HSE06 + SOC run on In3AsP2 (Cc), holes finished: (PF/τ)_max (300 K, abs(S) ≥ 100 μV/K) = 8.2 ×10¹⁰ W/(m K² s), (PF/τ)_max (600 K, abs(S) ≥ 100 μV/K) = 34 ×10¹⁰ W/(m K² s)
DFT (r2SCAN) run on Na5SrTaP4 (Cc) finished: ΔE_hull = 0.0 meV atom⁻¹, atomization energy per atom = 3.39 eV atom⁻¹, mass density = 3.06 g/cm³, formation energy per atom including spin-orbit coupling = -0.779 eV atom⁻¹
DFT (r2SCAN) run on wurtzite ZnO, F interstitial migration, 1- charge state (remark: this method missed its lab check) finished: diffusion barrier in the (0 0 1) plane = 0.72 eV
r²SCAN+rVV10 run on RbTbSnBr6 (P312) finished: minimum Tb–Br interatomic distance = 2.81 angstrom, minimum Sn–Br interatomic distance = 2.96 angstrom, minimum Rb–Br interatomic distance = 3.37 angstrom